Simulation summary

PET-OMAD-S (machine-learned potential) run on monoclinic TiMoSi4 in C2/m finished: unit cell volume (Z = 4) = 331.6 Å³
r²SCAN+D3(BJ) run on chalcopyrite MgSnAs2 finished: cell volume = 434.7 Å³, number of atoms in the cell = 16
hybrid DFT (HSE06) run on orthorhombic HgCd2Sn2Te5 in Imm2 finished: unit cell volume (20 atoms) = 590.5 Å³, volume per atom = 29.52 Å³
SevenNet-l3i5 (machine-learned potential) run on tetragonal CaNi2Ge2 in I4/mmm finished: unit cell volume = 167.9 Å³, number of atoms in the cell = 10
DFT (r2SCAN) run on monoclinic Y3O4 in C2/m finished: volume of the unit cell (28 atoms) = 416.9 Å³
DFT (r2SCAN) run on rhombohedral diboron trioxide in R3 finished: unit cell volume (hexagonal axes, Z = 6) = 378.6 Å³, volume per atom = 12.62 Å³
DFT (r2SCAN) run on cubic LiMnTe2 in Fd-3m finished: unit cell volume = 1536 Å³, number of formula units Z = 16
hybrid DFT (HSE06) run on In2CO in I-42d finished: cell volume = 260.6 Å³, number of atoms in the cell = 16